First-principles data

SiO2(01-11) [P3221]/InP(110) [F-43m] heterostructure
functional: r²SCAN+rVV10 with HSE06 band edges
ΔEv (SiO2 relative to InP): -3.42 eV
ΔEc (SiO2 relative to InP): 3.07 eV